Calculations on cubic MgCu4Bi in F-43m, #216 with r2SCAN meta-GGA yield a CIELAB lightness L* of 83, a CIELAB a* (+ red, − green) of -1, a CIELAB b* (+ yellow, − blue) of 3 and a C* (CIELAB color) of 3.

Calculations on Ba5Pt2 in C2/c with r2SCAN meta-GGA yield a closest Ba–Pt contact distance of 3.14 Å.

Calculations on monolayer GaGeTe stacked on monolayer PtSeTe with HSE06 with r²SCAN's spin-orbit shift yield a theoretical band gap Eg of the bottom layer of 1.131 eV and a theoretical band gap Eg of the top layer of 1.585 eV.

With rVV10, we obtain for monoclinic InGa5Te3Se3 in Cm, #8 (ε_[010] = +1%, uniaxial) a lowest ω_opt(Γ) (< 0 if imaginary) of 40.54 cm⁻¹.

Calculations on the v_Co^{0} defect in triclinic CoNi7Si8 in P-1, #2 (Co-rich growth conditions) with r2SCAN meta-GGA yield an unrelaxed defect formation energy of 2.26 eV and a ΔM_net of 0.0 μ_B.

Calculations on tetragonal Mg2ZnCdSe4 in I-4, #82 with vdW-DF-C09 yield a θD from the mean sound velocity of 213.0 K.

Calculations on Ca on Li's site in LiCa7Ge3H3 in Pnma with r²SCAN with HSE06 band edges yield a trap level Et − Ev (0/+1) of 1.23 eV and a trap depth Ec − Et (0/+1) of 0.01 eV.

Calculations on AlGa3P2As2 in P-1 with PET-OMAD-S (machine-learned potential) yield a ΔH_mix relative to Ga2PAs (P21/m) and Al2PAs (P21/m) of -5.222 meV/atom.

With r²SCAN+rVV10, we obtain for hexagonal Rb2NaBi in P63/mmc, #194 a hole effective mass mh* in the (001) plane of 1.7 mₑ and a hole eff. mass (c direction) of 2.8 mₑ.

Calculations on Ca on Sn's site in CaSnO3 in Pnma (in the growth that favours it most) with r²SCAN with HSE06 band edges (remark: further charges may be stable) yield a formation energy with the Fermi level at midgap of 2.85 eV.

Calculations on L12 PdPt3 with r2SCAN meta-GGA yield an average volume per atom of 15.2 Å3/atom.

Calculations on interstitial Cu in BaCO3 in Pmmn (in the growth that favours it most) with r²SCAN with HSE06 band edges (remark: further charges may be stable) yield a formation energy (charge +1, Fermi level at VBM) of 0.42 eV, a formation energy (charge 0, Fermi level at VBM) of 5.14 eV and a formation energy (charge -1, Fermi level at VBM) of 9.23 eV.